Computed values

[r2SCAN] Cu6Au3BeZn5 (space group Imm2): conventional cell volume = 394.8 Å³, number of atoms in the cell = 30
[r2SCAN+rVV10] MgTa2O6 (space group Pbcn): conventional cell volume (Z = 4) = 401.0 Å³
[r2SCAN] YSc2Se (space group Cmcm): unit cell volume (Z = 4) = 370.4 Å³
[r2SCAN+rVV10] orthorhombic calcium hafnate (space group Pnma): unit cell volume = 251.8 Å³, number of atoms in the cell = 20, volume per atom = 12.59 Å³
[r2SCAN+rVV10] RbRa2SbBr2 (space group P63/mmc): unit-cell volume = 535.3 Å³, number of formula units Z = 2, volume per atom = 44.61 Å³
[r2SCAN] LiSc16Co24Ir7 (space group C2/m): unit cell volume (Z = 2) = 1380 Å³, volume per atom = 14.38 Å³
[r2SCAN+SOC] BaMg2AgSi (space group I4mm): unit cell volume (10 atoms) = 252.1 Å³
[SCAN] anti-Ruddlesden-Popper Ba4Sb2O (space group I4/mmm): unit cell volume (14 atoms) = 508.7 Å³
[SOGGA] LiLuSeS (space group P1): unit-cell volume = 237.2 Å³, number of formula units Z = 3
[r2SCAN] Hf2NbNi (space group P4/mmm): cell volume V = 71.72 Å³, number of atoms in the cell = 4, volume per atom = 17.93 Å³
[r2SCAN] Ni2Pd5Au5 (space group C2/m): cell volume (Z = 2) = 369.6 Å³
[r2SCAN+U] Cs2Co2O3(O2) (space group P21/c): conventional cell volume (Z = 2) = 320.4 Å³